Simulation summary

Zn2HgPb2Te5 in R3m, #160 / MACE-MPA-0 (machine-learned potential) / unit cell volume (hexagonal axes, Z = 3) 1132 Å³
PtMnS4 in P-1, #2 / rVV10 / volume of the conventional unit cell (6 atoms) 112.8 Å³
Cd2Pb5Se2Te5 in R3m, #160 / DFT (r2SCAN) / volume of the conventional unit cell (hexagonal axes, Z = 3) 1313 Å³
TaTlS3 in Pnma, #62 / optB86b-vdW / conventional cell volume (Z = 4) 460.0 Å³
V2MnMg6O9 in C2/m, #12 / r2SCAN+U / volume of the unit cell 347.4 Å³ / number of formula units Z 2
Hf2Cu2GeSiAs2 in P-4m2 / AM05 / unit-cell volume 125.2 Å³ / number of atoms in the cell 8 / volume per atom 15.65 Å³
Pb3Ag3YCa2 in P-6m2, #187 / DFT (PBEsol) / unit cell volume 222.4 Å³ / number of atoms in the cell 9
ZnNaRbS2 in C2/c, #15 / DFT (PBEsol) / unit cell volume 499.3 Å³ / number of formula units Z 4
Ge4SiC3 in Pmm2 / r2SCAN+rVV10 / volume of the conventional unit cell (Z = 1) 139.3 Å³
Ti3NbC4 in Cmmm / DFT (r2SCAN) / unit cell volume 166.9 Å³ / number of formula units Z 2
NaGaSe2O8 in C2/m, #12 / r2SCAN+rVV10 / volume of the unit cell (Z = 2) 302.2 Å³ / volume per atom 12.59 Å³
N in R-3c, #167 / PET-MAD-S 1.6+D3(BJ) (machine-learned potential) / unit-cell volume (hexagonal axes, 48 atoms) 1017 Å³ / volume per atom 21.18 Å³
Cd2PF in I41/amd, #141 / r2SCAN+rVV10 / unit cell volume 284.5 Å³ / number of atoms in the cell 16
Rb3TaTe5 in P63/m / DFT (r2SCAN) / volume of the unit cell 678.8 Å³ / number of atoms in the cell 18 / volume per atom 37.71 Å³
CoCuCs2F6 in Fm-3m, #225 / DFT (PBEsol) / conventional cell volume (Z = 4) 586.5 Å³
CuAg3Cd2Ge2Se4Te4 in P1 / DFT (PBEsol) / cell volume (Z = 1) 438.4 Å³